At the r2SCAN meta-GGA level, SnAlO3 (P-31m) (at 300 K) shows a frequency below which heat is carried in 100 nm grains (50%) of 87 cm-1 and a frequency below which heat is carried in 100 nm grains (90%) of 327 cm-1. According to r²SCAN+U, ScMnO3 (P2_1/c) (at 300 K) has a frequency below which heat is carried in 100 nm grains (50%) of 136 cm-1 and a frequency below which heat is carried in 100 nm grains (90%) of 419 cm-1. According to r2SCAN meta-GGA, Mg2OSe (Pmmn) (at 600 K) has a frequency below which heat is carried in 100 nm grains (50%) of 117 cm-1 and a frequency below which heat is carried in 100 nm grains (90%) of 408 cm-1. At the r²SCAN+rVV10 level, SnCdAsP (I2_12_12_1) (at 300 K) shows a frequency below which heat is carried in 100 nm grains (50%) of 45 cm-1 and a frequency below which heat is carried in 100 nm grains (90%) of 111 cm-1. According to r²SCAN+rVV10, CrPTeS3 (C2/m) (at 300 K) has a frequency below which heat is carried in 100 nm grains (50%) of 47 cm-1 and a frequency below which heat is carried in 100 nm grains (90%) of 109 cm-1. At the r²SCAN+U level, FeMnLiO4 (Imma) (at 600 K) shows a frequency below which heat is carried in 100 nm grains (50%) of 102 cm-1 and a frequency below which heat is carried in 100 nm grains (90%) of 269 cm-1. At the r2SCAN meta-GGA level, CdBeSe2 (Pna21) (at 600 K) shows a frequency below which heat is carried in 100 nm grains (50%) of 39 cm-1 and a frequency below which heat is carried in 100 nm grains (90%) of 146 cm-1. At the r²SCAN+rVV10 level, Sr5SeS4 (C2/m) (at 600 K) shows a frequency below which heat is carried in 100 nm grains (50%) of 72 cm-1 and a frequency below which heat is carried in 100 nm grains (90%) of 132 cm-1.